Calculated properties

When Ni2Si deposited on Si (110), with Pt segregation is calculated with r2SCAN with HSE06 band edges (remark: this method failed its lab check), the n-type Schottky barrier is 0.71 eV and the p-type Schottky barrier is 0.40 eV.

Experimentally, Mo on Si has a Schottky barrier for electrons of 0.68 eV (single crystal, (111) face, n-type, I-V) and a Schottky barrier for holes of 0.42 eV (p-type). When Mo deposited on Si (111) is calculated with r2SCAN with HSE06 band edges, the n-type Schottky barrier is 0.465 eV and the p-type Schottky barrier is 0.654 eV.

We ran r2SCAN+rVV10 with HSE06 band edges on I4/mcm Mo5Si3 (110) on a F-43m InP (110) substrate (remark: this method failed a lab check: a barrier's change between two metals on one substrate) and found that its n-type Schottky barrier is 0.50 eV and its p-type Schottky barrier is 0.88 eV.

When P63/mmc Cr2AlC (0001) on a Fm-3m KF (100) substrate is calculated with r2SCAN+rVV10 with HSE06 band edges (remark: this method failed a lab check: a barrier's change between two metals on one substrate), the n-type Schottky barrier is 3.30 eV and the p-type Schottky barrier is 5.10 eV.

When Fm-3m Ir (100) on a P-4m2 AlInAs2 (001) [zincblende (100)] substrate is calculated with r2SCAN+rVV10 with HSE06 band edges (remark: this method failed a lab check: a barrier's change between two metals on one substrate), the n-type Schottky barrier is 0.44 eV and the p-type Schottky barrier is 0.95 eV.

When R-3m Ti8C5 (0001) on a R-3m B6P (0001) substrate is calculated with r2SCAN+rVV10 with HSE06 band edges (remark: this method failed a lab check: a barrier's change between two metals on one substrate), the n-type Schottky barrier is 0.914 eV and the p-type Schottky barrier is 2.29 eV.

We ran hybrid DFT (HSE06) on B_Si at the NiSi2(001)/Si(001) interface (1.69×10¹⁴ cm⁻²) (remark: a nearly equal site gives another shift; an idealized interface; the same calculation in r2SCAN failed its lab check) and found that its n-type SBH is 0.72 eV and its Schottky barrier height for holes is 0.43 eV.

We ran r2SCAN+rVV10 with HSE06 band edges on monolayer antimonene on Mo(110) (remark: this method failed a lab check: a barrier's change between two contacts, against spectra) and found that its n-type Schottky barrier is 0.834 eV and its p-type Schottky barrier is 0.635 eV.

We ran r2SCAN+rVV10 with HSE06 band edges on the LaAlO3 (10−14) (rhombohedral perovskite type)/Pd (111) interface and found that its n-type Schottky barrier is 2.17 eV.

When Pmmn Ag3Sn (100) on a Fm-3m Mg2Ge (111) substrate is calculated with r2SCAN+rVV10 with HSE06 band edges (remark: this method failed a lab check: a barrier's change between two metals on one substrate), the n-type Schottky barrier is 0.14 eV and the p-type Schottky barrier is 0.28 eV.

When Cmcm YSi (001) on a Pmc21 AlGaN2 (010) [wurtzite (10-10)] substrate is calculated with r2SCAN+rVV10 with HSE06 band edges (remark: this method failed a lab check: a barrier's change between two metals on one substrate), the n-type Schottky barrier is 1.82 eV and the p-type Schottky barrier is 2.57 eV.

When LaC2 on 4H-SiC(0001) is calculated with r2SCAN with HSE06 band edges (remark: this method failed its lab check), the n-type Schottky barrier is 1.19 eV and the p-type Schottky barrier is 1.95 eV.